DFT results

## BaMn8O16 (space group P2/c, monoclinic)
r2SCAN+U results
magnetic moment per formula unit: 0.00 μB

## Ba2Zn3Si (space group Cm, monoclinic)
r²SCAN results
net magnetisation: 0.00 μB per formula unit

## delafossite-type CuTaN2
PBE results
total spin moment: 0.00 μB/formula unit

## Mn2STe (space group Cm)
HSE06 results
total magnetic moment: 0.00 μB per formula unit

## LuZrTi4Co6 (space group I4/mmm, tetragonal)
WC results
remark: another spin order may be lower
total magnetic moment per formula unit: 3.69 μB

## CaCuZnMnSe4 (space group P4/nmm, tetragonal)
r²SCAN results
remark: the magnetic order is undecided
total spin moment per formula unit: 4.03 μB

## WC-type TaC
r²SCAN results
net magnetisation: 0.7 μB per formula unit

## C12H22Co5O14 (space group P-1)
r2SCAN+rVV10 results
magnetic moment per formula unit: 3.00 μB